PET-MAD, harmonic (on a structure that the potential relaxed and DFT didn't) gives tetragonal PtO an upper-to-lower edge frequency ratio of the lowest phonon band gap (machine-learning potential, 1 if no gap) of 1.88, a zero-point energy from a machine-learned potential of 68.9 meV/atom, a vibrational entropy at 298 K by a learned potential of 41.4 J/(mol K) and a lattice specific heat C_v at 298 K (harmonic phonons, ML potential) of 37.0 J/(mol K).

a learned potential, harmonic, on a structure that the potential relaxed and DFT didn't gives HfZrN (#65) an upper-to-lower edge frequency ratio of the lowest phonon band gap (machine-learning potential, 1 if no gap) of 1.73, a zero-point energy from a machine-learned potential of 52.0 meV/atom and a vibrational entropy at 298 K by a learned potential of 74.7 J/(mol K).

PET-MAD, harmonic (on a structure that the potential relaxed and DFT didn't) predicts that KBSe3 (#9) has an upper-to-lower edge frequency ratio of the lowest phonon band gap (machine-learning potential, 1 if no gap) of 1.14, a zero-point energy from a machine-learned potential of 40.2 meV/atom, a vibrational entropy at 298 K by a learned potential of 178.0 J/(mol K) and a lattice specific heat C_v at 298 K (harmonic phonons, ML potential) of 109.5 J/(mol K).

PET-MAD, harmonic, on a structure that the potential relaxed and DFT didn't predicts that RbLaO2 (R-3m) has an upper-to-lower edge frequency ratio of the lowest phonon band gap (machine-learning potential, 1 if no gap) of 1.04, a zero-point energy from a machine-learned potential of 36.1 meV/atom and a vibrational entropy at 298 K by a learned potential of 130.8 J/(mol K).